HSEsol predicts that BaSn$_{2}$Br$_{6}$ (P$\bar{3}$1m) has a theoretical minimum direct energy gap of 3.27 eV, a bandgap calculated with spin–orbit coupling (SOC) of 3.19 eV, a volumetric mass density of 4.19 g cm⁻³ and a signed distance to the hull of all other phases (positive above) of 57 meV/atom.
r²SCAN+rVV10 gives Sb2O2(CO3) (C2221) a formation energy from the elements of -1.3 eV atom⁻¹.